According to r2SCAN meta-GGA, monoclinic Sc$_{6}$SbAs$_{5}$ (C2/m) has a mean Bader basin volume (Sc) of 11.3 Å³, a mean Bader basin volume (Sb) of 35.0 Å³ and a mean Bader basin volume (As) of 30.6 Å³.
At the r2SCAN+rVV10 level, orthorhombic Ba$_{2}$SiP$_{4}$ shows a mean Bader basin volume (Ba) of 27.4 Å³, a mean Bader basin volume (Si) of 8.9 Å³ and a mean Bader basin volume (P) of 29.5 Å³.